F2 N1 Na1 O4 S2 (space group No. 14)
functional: DFT (r2SCAN)
average Bader volume of Na: 8.6 Å³
average Bader volume of N: 16.3 Å³
average Bader volume of S: 4.1 Å³
average Bader volume of O: 18.2 Å³
average Bader volume of F: 16.0 Å³

YAM (yttrium aluminium monoclinic), nitrogen at the oxygen position (N_O), 4e site (0.11, 0.74, 0.54)
functional: r2SCAN with HSE06 band edges
free-to-bound emission linewidth at 300 K (electron capture in charge state 0): 0.75 eV

tetragonal praseodymium vanadate (space group No. 141), at T = 600 K
functional: DFT (r2SCAN)
Λ_median of heat-carrying phonons: 21 nm
thermal-conductivity-weighted median phonon group velocity: 3.5 km/s
median relaxation time of heat-carrying phonons: 5.3 ps

α-quartz silicon(IV) oxide (space group No. 154), complex formed by tin at the silicon position and gallium at the silicon position (Sn_Si–Ga_Si)
functional: PBE0
(0/-) thermodynamic transition level above the valence band edge: 1.98 eV

Al2 O7 Si2 (space group No. 12), fluorine at the oxygen position (F_O), 2c position, (x, y, z) = (0, 0, 0.5), growth chemical potentials minimizing the defect's E_form
functional: r2SCAN with HSE06 band edges
remark: further charges may be stable; The perfect crystal gains by a distortion that a defect or a carrier set off in another calculation, so it is probably unstable at 0 K, and these numbers are for the undistorted form
formation energy with the Fermi level at midgap: 0.24 eV

Al2 Ba2 Ca1 P4 (space group No. 12), at T = 600 K
functional: r2SCAN+rVV10
cubic anharmonic force as a percentage of the harmonic force at classical thermal displacements: 26
four-phonon percentage of the total scattering rate of heat-carrying phonons: 12
coherence contribution to lattice thermal conductivity in percent: 9

Ge7 Si25 (space group No. 1)
functional: MPB, on r2SCAN with the gap of HSE06
remark: the shortest wavelength that was tried
shortest anomalous-dispersion wavelength λ_min of a waveguide: 1276 nm

Bi3 Ca5 F1 (space group No. 140)
functional: r2SCAN+rVV10
hydrostatic pressure coefficient of the energy gap: 20.4 meV/GPa
computed volumetric deformation potential of the energy gap: -0.83 eV
computed aV (lowest direct gap): -0.83 eV
bulk modulus: 40.7 GPa

Fe1 O6 Sc1 Sr3 (space group No. 167)
functional: r2SCAN+U
mh* (∥ c): 25 m_e

LaY3Hf3N8 (space group Cmc21)
functional: TASK
computed TASK lowest direct band gap minus fundamental band gap: 0.32 eV

Tl2VSe2F (space group P21/m)
functional: DFT (r2SCAN)
magnetic Curie temperature: 315 K
magnetic ordering temperature in the mean-field approximation: 860 K
TCW: 860 K
magnon bandwidth W: 347 meV
quadratic spin-wave dispersion coefficient: 115 meV Å²
micromagnetic exchange stiffness: 0.67 pJ/m

Ga1 Hf2 Ni2 Pd2 Zn1 (space group No. 115), SL with (m, n) = (2, 2)
functional: DFT (r2SCAN)
DOS within ~0.4 eV of EF: 0.564 states/eV per atom

W3Ir (space group Pm-3n), on the lattice of Cr3Ir
functional: DFT (r2SCAN)
nearest-neighbor distance averaged over all atoms: 2.374 Å
average nearest-neighbor distance at the 14-coordinate W site: 2.679 Å

Eu(ClO4)3 (space group P63/m)
functional: DFT (r2SCAN)
electron occupation of the 2p subshell per oxygen atom: 4.6
centre of gravity of the occupied O 2p states with respect to the top of the valence band: -2.81 eV

Co2 Fe5 (space group No. 12)
functional: DFT (r2SCAN)
maximum ρλ over the transport axes: 11.2 ×10⁻¹⁶ Ω m²
spin polarization of the current: 70 %

Br1 Mn1 S2 Sb1 (space group No. 12)
functional: r2SCAN+rVV10
site magnetic moment (max.): 4.38 Bohr magnetons
volume magnetization μ0M: 0.00 T
energy change from FM to the most stable non-FM ordering: -28 meV per magnetic atom

Ir1 La1 O4 (space group No. 14)
functional: DFT (r2SCAN)
volume per atom: 13.3 Å3/atom

HfPd2Mg (space group P63/mmc)
functional: hybrid DFT (HSE06)
DOS within ~0.2 eV of EF: 0.525 states/eV per atom

diamond(110) with a Ti3Pt overlayer
functional: r2SCAN with HSE06 band edges
remark: this method failed its lab check
n-type Schottky barrier height: 4.14 eV
p-type Schottky barrier height: 1.15 eV

Br1 I1 Na1 Tl1 (space group No. 160)
functional: hybrid DFT (HSE06)
computed Eg^dir: 3.86 eV
computed band gap in the presence of spin-orbit coupling: 2.99 eV
computed SOC-corrected minimum direct gap: 3.53 eV

HfGaAlGe (space group I-4m2)
functional: DFT (r2SCAN)
D_calc: 8.56 g/cm3
E_hull (compound itself excluded from the hull): 68 meV atom⁻¹
cohesion energy: 4.52 eV/atom
electronic density of states at the Fermi level N(EF): 0.44 per eV per atom

Tl2InTaSe4 (space group I-42m)
functional: r2SCAN+rVV10
computed Eg: 1.93 eV

Ag1 Cl4 Tc1 (space group No. 2)
functional: hybrid DFT (HSE06)
computed Eg: 2.59 eV

Ni7 Pt1 (space group No. 225), neutral platinum-site vacancy (V_Pt), Pt-rich growth conditions
functional: DFT (r2SCAN)
unrelaxed formation energy E_f: 2.60 eV
variation of the total magnetic moment: 0.4 Bohr magnetons

film of NbN(100) [Fm-3m] on B6P(10-11) [R-3m]
functional: r2SCAN+rVV10
minimum interfacial distance: 2.37 Å
interface dipole: -2.42 eV

La1 Rb1 S4 Si1 (space group No. 62)
functional: r2SCAN+rVV10
electron occupation of the 4p subshell per rubidium atom: 6.0
centre of gravity of the occupied Rb 4p states with respect to the top of the valence band: -9.91 eV
electron occupation of the 5d subshell per lanthanum atom: 1.7
electron occupation of the 4f subshell per lanthanum atom: 0.2
centre of gravity of the occupied La 4f states with respect to the top of the valence band: -1.21 eV
electron occupation of the 3p subshell per silicon atom: 2.2

Pd2 Sc4 Zn1 (space group No. 166)
functional: DFT (r2SCAN)
reflectivity (450 nm): 33 %
reflectivity (550 nm): 41 %
reflectivity (633 nm): 48 %
reflectivity (650 nm): 51 %

cupric selenate (space group No. 20)
functional: DFT (r2SCAN)
elastic constant C11: 29.6 GPa
elastic constant C12: 22.6 GPa
elastic constant C13: 15.0 GPa
elastic constant C22: 61.2 GPa
elastic constant C23: 15.4 GPa
elastic constant C33: 58.8 GPa

C2 Lu1 N9 Si6 Th2 (space group No. 100)
functional: DFT (r2SCAN)
D_calc: 6.43 g/cm3
E_hull (compound itself excluded from the hull): 47 meV atom⁻¹
cohesion energy: 6.37 eV/atom

Gd1 O2 (space group No. 12), (010)-oriented surface, slab thickness = 7.8 Å
functional: DFT (PBEsol)
surface energy γ: 1.22 J/m²

Ce2 Cs3 Se6 Y1 (space group No. 12)
functional: r2SCAN+rVV10 shifted to the HSE06 gap
static refractive index n(0): 2.07
high-frequency relative permittivity: 4.26
real part of the complex refractive index at 589 nm: 2.13
birefringence in the long-wavelength limit: 0.063
birefringence Δn at 589 nm: 0.074
Abbe value: 24

As2 Au1 Cs5 (space group No. 166), (11-20)-oriented surface, slab thickness = 12.3 Å
functional: hybrid DFT (HSE06)
surface EA: 1.41 eV